Calculated properties

PET-OMAD-S (machine-learned potential) predicts that Cu$_{2}$AlGaS$_{4}$ (space group I-4) has a conventional cell volume of 290.4 Å³, a number of formula units Z of 2 and a volume per atom of 18.15 Å³.
r2SCAN predicts that HgZn$_{4}$S$_{4}$Se (space group Imm2) has a unit cell volume of 427.3 Å³ and a number of formula units Z of 2.
r2SCAN gives ScPtBi (space group F-43m) a unit cell volume (12 atoms) of 273.8 Å³.
PBEsol gives ordered Sn$_{0.5}$Ge$_{0.5}$O$_{2}$ (space group I4$_{1}$md) a unit cell volume (24 atoms) of 260.2 Å³.
SevenNet-l3i5 (machine-learned potential) predicts that Cr$_{3}$NiBi$_{4}$ (space group P-3m1) has a unit cell volume of 183.8 Å³ and a number of formula units Z of 1.
r2SCAN gives SrPt$_{6}$As$_{2}$ (space group Pa-3) a volume of the unit cell of 660.6 Å³ and a number of atoms in the cell of 36.
LDA predicts that RbH (space group P63/mmc) has a unit-cell volume of 95.76 Å³ and a number of formula units Z of 2.
r²SCAN+rVV10 gives KLaHgSe$_{3}$ (space group R3m) a cell volume V (hexagonal axes, Z = 3) of 556.0 Å³ and a volume per atom of 30.89 Å³.
r2SCAN predicts that VCoGe (space group Pnma) has a unit cell volume of 155.6 Å³, a number of formula units Z of 4 and a volume per atom of 12.97 Å³.
r²SCAN+rVV10 gives LiHo(CN$_{2}$)$_{2}$ (space group C2/m) a volume of the conventional unit cell of 197.9 Å³ and a number of atoms in the cell of 16.
rVV10 gives LuSbCl$_{6}$ (space group C2) a cell volume V (16 atoms) of 466.5 Å³.
r²SCAN+D3(BJ)-ATM gives MoGe2 (space group P6222) a unit-cell volume (9 atoms) of 133.9 Å³.
r²SCAN+rVV10 gives HgAu$_{2}$SnSe$_{4}$ (space group I-4) a unit-cell volume (16 atoms) of 445.1 Å³.
PBE predicts that rock-salt NbC (space group Fm-3m) has a cell volume V (Z = 4) of 89.79 Å³.
r2SCAN gives LiAg$_{2}$ (space group P-3m1) a conventional cell volume of 49.53 Å³ and a number of atoms in the cell of 3.
r²SCAN+rVV10 predicts that BiSb$_{2}$Se$_{5}$ (space group C2/m) has a cell volume V (32 atoms) of 893.4 Å³ and a volume per atom of 27.92 Å³.
MACE-MPA-0 (machine-learned potential) gives Pb2HfNbO6 (space group P4/mmm) a unit cell volume (Z = 1) of 141.4 Å³.
MACE-MPA-0 (machine-learned potential) predicts that Mg4Zn3O7 (space group R3m) has a volume of the conventional unit cell (hexagonal axes, Z = 3) of 414.9 Å³.
PET-OMAD-S (machine-learned potential) predicts that LaAgGa$_{2}$ (space group R-3m) has a cell volume (hexagonal axes, Z = 3) of 257.7 Å³.
revPBE gives ordered Cs$_{0.75}$Rb$_{0.25}$Br$_{0.5}$I$_{0.5}$ (space group I4mm) a unit cell volume of 799.5 Å³ and a number of atoms in the cell of 16.
LDA predicts that MoSnS$_{4}$ (space group I-4) has a cell volume of 305.3 Å³ and a number of formula units Z of 2.
r2SCAN predicts that Ru$_{4}$Ni$_{5}$ (space group I4/m) (remark: doubtful) has a unit cell volume (18 atoms) of 219.2 Å³.
LDA predicts that Hf$_{2}$TiAg (space group P4/mmm) has a unit cell volume (Z = 1) of 72.63 Å³.
r²SCAN+rVV10 gives FrNa$_{2}$TaSe$_{4}$ (space group I-42m) a unit cell volume of 529.8 Å³ and a number of formula units Z of 2.
r²SCANh predicts that tetragonal Ba$_{2}$YTaO$_{6}$ has a unit cell volume (20 atoms) of 300.2 Å³ and a volume per atom of 15.01 Å³.
WC predicts that InAl3N4 (space group P3m1) has a unit-cell volume of 94.23 Å³, a number of formula units Z of 1 and a volume per atom of 11.78 Å³.
HISS predicts that PtAu$_{4}$Cu$_{3}$ (space group Pmmm) has a volume of the conventional unit cell of 121.9 Å³ and a number of atoms in the cell of 8.
r²SCAN+D3(BJ) gives WSTe (space group Amm2) a unit cell volume (Z = 4) of 256.3 Å³.
r²SCAN+D3(BJ) gives CaTc$_{2}$O$_{8}$ (space group P-3m1) a volume of the unit cell (Z = 1) of 170.4 Å³ and a volume per atom of 15.49 Å³.
PET-OMAD-S+D3(BJ) (machine-learned potential) predicts that HgCd$_{2}$S$_{2}$Se (space group R3m) has a unit cell volume (hexagonal axes, Z = 3) of 454.5 Å³.
r²SCAN+SOC predicts that L21 Ni$_{2}$CuSn has a unit-cell volume of 207.0 Å³ and a number of formula units Z of 4.
PBEsol predicts that Y$_{3}$In$_{3}$GaAlN$_{8}$ (space group C222) has a conventional cell volume of 398.6 Å³ and a number of formula units Z of 2.